Calculated properties

formula, symmetry, functional, result
FeAsO4, I-4, r²SCAN+U, frequency of the uppermost O NQR line 2.36 MHz
Co6 Mg1 Y12, "Im-3, no. 204", r²SCAN, frequency of the uppermost Co NQR line 8.75 MHz
Cl6 Cr1 Cs2 K1, "Fm-3m, no. 225", r²SCAN+U+rVV10, frequency of the uppermost Cl NQR line 11.1 MHz